[HSE06+SOC] Ag2CdSiTe2Se2 [Fmm2], holes: Seebeck coefficient S at room temperature and doping concentration 1e+18 cm⁻³ = 508 uV/K, Seebeck coefficient S at room temperature and doping concentration 1e+19 cm⁻³ = 316 uV/K, Seebeck coefficient S at room temperature and doping concentration 1e+20 cm⁻³ = 159 uV/K, Seebeck coefficient S at room temperature and doping concentration 1e+21 cm⁻³ = 52 uV/K
[r2SCAN] tetragonal TmPt2Si2 [No. 139], (101) facet, terminated by half a plane of Tm, with Pt beneath: work function φ = 3.65 eV